[r²SCAN] Bi2LaNi2 [#129]: volume of the conventional unit cell (10 atoms) = 220.6 Å³
[r²SCAN] Cd3PbS2Se2 [#139]: volume of the conventional unit cell = 372.3 Å³, number of formula units Z = 2
[PBE] AlO4Ta [#65]: volume of the conventional unit cell (12 atoms) = 127.3 Å³
[vdW-DF-C09] LaO3Sc [#187]: volume of the conventional unit cell = 92.30 Å³, number of formula units Z = 1